At the HSE06 level, Cs4Rb4ZnHgBi4 (C2/m) shows a unit cell volume (28 atoms) of 1543 Å³.
At the r²SCAN level, orthorhombic MnMo5 (Cmmm, No. 65) (remark: not the ground state) shows a cell volume (Z = 2) of 183.6 Å³.
According to LDA, monoclinic HgGa2Se2 (C2/m, No. 12) has a cell volume (Z = 2) of 253.2 Å³.
At the HSE06 level, HfTi2Ga4 (Immm) shows a unit cell volume (14 atoms) of 230.1 Å³.
At the r²SCAN level, orthorhombic CuIn2Si2N5 (Cmc21, No. 36) shows a unit-cell volume (Z = 4) of 496.0 Å³.
According to GGA-PBEsol, Zn3CdO2S2 (C2) has a volume of the unit cell of 257.8 Å³ and a number of atoms in the cell of 16.
According to r2SCAN+rVV10, CsAgUTe3 (Cmcm) has a volume of the unit cell of 856.1 Å³ and a number of formula units Z of 4.
According to r²SCAN, orthorhombic BaSrAu3Ge4As (Pmm2, No. 25) has a unit cell volume (Z = 1) of 224.3 Å³.